DFT results

Compound  Symmetry  Theory  Result
TcFe₂Br₈  #12  r2SCAN+U+rVV10  field gradient Vzz (Fe) 15.7 ×10²¹ V/m²; field gradient's asymmetry (Fe) 0.16; field gradient Vzz (Tc) -2.10 ×10²¹ V/m²; field gradient's asymmetry (Tc) 0.53; quadrupole coupling size (Tc) 6.57 MHz; highest NQR line (Tc) 1.07 MHz
RbN₂H₆Se  #15  r2SCAN+rVV10  field gradient Vzz (Rb) -3.22 ×10²¹ V/m²; field gradient's asymmetry (Rb) 0.45; quadrupole coupling size (Rb) 10.4 MHz; highest NQR line (Rb) 5.38 MHz; field gradient Vzz (N) -7.51 ×10²¹ V/m²; field gradient's asymmetry (N) 0.14
SnNbHf  #139  r2SCAN  field gradient Vzz (Hf) -16.8 ×10²¹ V/m²; field gradient's asymmetry (Hf) 0.00; quadrupole coupling size (Hf) 1369 MHz; highest NQR line (Hf) 293 MHz; field gradient Vzz (Nb) -5.08 ×10²¹ V/m²; field gradient's asymmetry (Nb) 0.41
Ce₅Ge₃C  #6  r2SCAN  field gradient Vzz (C) -0.44 ×10²¹ V/m²; field gradient's asymmetry (C) 0.21